Computed values

Formula  Method  Cell volume (Z = 1) [Å³]  Volume per atom [Å³]
alpha-Li3N  DFT (PBEsol)  43.40  10.85